DFT results

crystal & space group & system & method & transition level above valence band (+4/+2) [eV] & transition level below conduction band (+4/+2) [eV] & transition level above valence band (+2/+1) [eV] & transition level below conduction band (+2/+1) [eV] \\
\hline
CaGe4O9 & C2, monoclinic & native Ge interstitial & r2SCAN with HSE06 band edges & 1.53 & 3.64 & 4.12 & 1.04 \\